DFT results

At the r²SCAN level, GeO6ScTa (space group P42nm, No. 102) (at 300 K) shows a cubic forces at classical thermal displacements percent of harmonic of 13, a four phonon percent of heat carrying phonons scattering of 4 and a tunnelling percent of conductivity of 5.